Compound; Space group; Case; Functional; Remark; Result; expt.
CuW; P4/nmm; -; r2SCAN; -; "density 14.95 g/cm³; energy above competing phases 282 meV/atom; cohesive energy 5.65 eV/atom; states at Fermi level 0.50 per eV per atom"; -
In3Pd5; Pbam; -; r2SCAN; -; "density 10.88 g/cm³; energy above competing phases -1 meV/atom; cohesive energy 4.04 eV/atom; states at Fermi level 0.41 per eV per atom"; -
ZnP4O11; P21/c; -; r2SCAN; -; density 2.92 g/cm³; -
MgMoN2; P-6m2; -; r2SCAN; -; "density 6.35 g/cm³; energy above competing phases 21 meV/atom; cohesive energy 5.27 eV/atom"; -
AgInSe3Zn; Cm; -; r2SCAN+rVV10; -; "density 5.63 g/cm³; energy above competing phases 18 meV/atom; cohesive energy 3.18 eV/atom"; -
Ba2ScAuS6; Fm-3m; -; r2SCAN; -; "density 4.913 g/cm³; mean distance to the nearest neighbour 2.642 Å; lattice constant a 9.859 Å; mean distance from the S site to its 2 nearest neighbours 2.465 Å"; -
amorphous 42.1In2O3-16.7Ga2O3-25.4ZnO-15.9SnO2 (mol%); -; -; r2SCAN+rVV10; a learned potential made the glass; density 6.41 g/cm³; -
Sc3Ag; Imma; -; r2SCAN; -; density 4.53 g/cm³; -
O8SnZr3; P1; -; r2SCAN; -; "density 6.07 g/cm³; energy above competing phases 33 meV/atom; cohesive energy 6.83 eV/atom"; -
Ru2YZn3; Cmmm; -; r2SCAN; -; "density 8.213 g/cm³; mean distance to the nearest neighbour 2.638 Å; lattice constant a 5.193 Å; lattice constant b 9.082 Å; lattice constant c 4.177 Å; mean distance from the Ru site to its 8 nearest neighbours 2.583 Å"; -
GaLaMg2MnP4; P21/c; -; r2SCAN+rVV10; -; "density 3.56 g/cm³; energy above competing phases 119 meV/atom; cohesive energy 3.98 eV/atom"; -
Ba3Bi4Hg3; I-43d; -; r2SCAN+rVV10; -; "density 9.21 g/cm³; energy above competing phases -10 meV/atom; cohesive energy 2.65 eV/atom; states at Fermi level 0.03 per eV per atom"; -
NbNi6Sn; P4/mmm; -; r2SCAN; -; "density 9.509 g/cm³; mean distance to the nearest neighbour 2.558 Å; lattice constant a 3.670 Å; lattice constant c 7.311 Å; mean distance from the Nb site to its 12 nearest neighbours 2.562 Å"; -
La3Lu2Ga3O12 garnet; -; -; r2SCAN; -; "density 6.99 g/cm³; energy above competing phases -25 meV/atom; cohesive energy 6.37 eV/atom"; -
F2NTa; Pmc21; -; r2SCAN+rVV10; -; "density 6.23 g/cm³; energy above competing phases 134 meV/atom; cohesive energy 6.21 eV/atom"; -
FeInMg3N4; Pbcn; -; r2SCAN; -; "density 4.30 g/cm³; energy above competing phases 51 meV/atom; cohesive energy 4.01 eV/atom"; -
CaPRbS4; P21/m; -; r2SCAN; -; "density 2.57 g/cm³; energy above competing phases -48 meV/atom; cohesive energy 3.91 eV/atom"; -
amorphous 54.4HfO2-27.7ZrO2-15.4TiO2-2.6Al2O3 (mol%); -; -; r2SCAN+rVV10; a learned potential made the glass; "density 7.465 g/cm³; Young's modulus 141.827 GPa; mean coordination of the cations 6.305; mean bond length 2.087 Å; formation energy -3.622 eV/atom"; -
magnesium aluminate spinel; Fd-3m; +0.8% uniaxial strain along [110]; r2SCAN; -; "density 3.572 g/cm³; mean distance to the nearest neighbour 1.917 Å; shortest distance from Al to its first shell of neighbours 1.912 Å; longest distance from Al to its first shell of neighbours 1.923 Å; mean transverse strain -0.212 %"; unstrained MgAl2O4 (spinel, Fd-3m): density = 3.6 g/cm³ (296 K)
Pt2W; Cmcm; -; r2SCAN; -; "density 20.89 g/cm³; mean distance to the nearest neighbour 2.734 Å; lattice constant a 8.318 Å; lattice constant b 4.834 Å; lattice constant c 4.539 Å; mean distance from the Pt site to its 12 nearest neighbours 2.783 Å"; -
a-Hf0.78Zr0.17Al0.05O1.05N0.617; -; -; r2SCAN+rVV10; a learned potential made the glass; "density 9.019 g/cm³; Young's modulus 166.380 GPa; mean coordination of the cations 6.005; mean bond length 2.124 Å; formation energy -2.919 eV/atom"; -
AsIn3S4Zn; P1; -; r2SCAN; -; "density 4.402 g/cm³; mean distance to the nearest neighbour 2.425 Å; lattice constant a 5.715 Å; lattice constant b 6.935 Å; lattice constant c 6.992 Å; mean distance from the S site to its 3 nearest neighbours 2.463 Å"; -
amorphous 53.8Al2O3-30.8MgO-15.4TiO2 (mol%); -; -; r2SCAN+rVV10; a learned potential made the glass; "density 3.121 g/cm³; Young's modulus 135.073 GPa; mean coordination of the cations 4.592; mean bond length 1.858 Å; formation energy -3.186 eV/atom"; -
BNaO5U; Pbcm; -; r2SCAN; -; density 5.49 g/cm³; density = 5.5 g/cm³ (orthorhombic, X-ray)